Simulation summary

compound  space group  functional  remark  result
ordered Al₀.₂₅In₀.₇₅P  P4̄3m  PBE+D4  -  conventional cell volume (8 atoms) 192.4 Å³
Ta₂CSi  Pmc2₁  vdW-DF3-opt2  -  cell volume V 111.4 Å³; number of formula units Z 2
MgRu₂B₂  P4/mbm  GGA-PBEsol  -  cell volume 104.7 Å³; number of formula units Z 2; volume per atom 10.47 Å³
ScNiOsH₆  F4̄3m  r2SCAN meta-GGA  -  unit cell volume 281.5 Å³; number of formula units Z 4
Pb₂HgSn₃S₆  C2/m  WC  -  cell volume (Z = 2) 586.0 Å³
MnAg₅In₂  Pmm2  r2SCAN meta-GGA  -  conventional cell volume (8 atoms) 145.3 Å³
ordered Sn₀.₃₇₅Ge₀.₆₂₅  Pmn2₁  r2SCAN meta-GGA  -  volume of the conventional unit cell 434.7 Å³; number of atoms in the cell 16
Co₃RuGeSi₃  R3  SevenNet-l3i5 (machine-learned potential)  -  unit cell volume (hexagonal axes) 284.5 Å³; number of formula units Z 3
Zr₃Se₂  I4/mmm  rVV10  -  conventional cell volume (Z = 2) 225.2 Å³
KNdSe₂  R3̄m  r2SCAN meta-GGA  not the ground state; doubtful: the cell isn't fully relaxed  volume of the unit cell (hexagonal axes) 372.7 Å³; number of formula units Z 3
BiSbSe₂Te  P2₁/m  sX-LDA  -  unit cell volume 286.7 Å³; number of atoms in the cell 10; volume per atom 28.67 Å³
LaCo  R3̄m  r2SCAN meta-GGA  -  unit cell volume (hexagonal axes) 309.0 Å³; number of formula units Z 6; volume per atom 25.75 Å³
Cu₂SiSe₃  P2₁/c  GGA-PBEsol  -  conventional cell volume 481.5 Å³; number of formula units Z 4
In5SbP2S3  Pmm2  r2SCAN meta-GGA  -  unit cell volume (11 atoms) 312.9 Å³
Ba₄RuO₆  I4/mmm  r2SCAN meta-GGA  -  unit cell volume (22 atoms) 385.7 Å³; volume per atom 17.53 Å³
NaSnO(AsO4)  C2/c  r²SCAN+rVV10  -  volume of the unit cell (32 atoms) 401.9 Å³